Calculated properties

Formula; Space group; Functional; Electron mass (along b) [m_e]; Electron mass (at 11° from [101]) [m_e]
ordered USe₁.₅S₀.₅; C2/m, #12; r2SCAN+rVV10; 2.8; 33